| crystal | symmetry | method | result |
|---|---|---|---|
| rock-salt LaTe | Fm-3m | r2SCAN+rVV10 | work of adhesion to Mg(0001) (r2SCAN+rVV10) 0.73 J/m²; interface energy with Mg(0001) (r2SCAN+rVV10) 0.56 J/m²; ratio of work of adhesion to work of cohesion for the interface with Mg(0001) (DFT, r2SCAN+rVV10) 0.514 |
| Sc₂Ge | Pnma | r2SCAN+rVV10 | work of adhesion to Mg(0001) (r2SCAN+rVV10) 1.69 J/m² |